First-principles data

compound	symmetry	case	functional	remark	mean length of the platinum–platinum bonds in this structure [Å]	⟨Pt–Sc⟩ bond length [Å]	⟨Pt–In⟩ bond length [Å]	mean length of the scandium–scandium bonds in this structure [Å]	⟨Sc–In⟩ bond length [Å]
Pt0.75Sc2.25In	Pm-3m	random alloy	r2SCAN	The cell didn't keep the structure that is given, since its atoms moved up to 2.8 Å from their sites and it was strained by 13%, so its values are those of a distorted form	4.15	3.03	3.59	3.54	3.31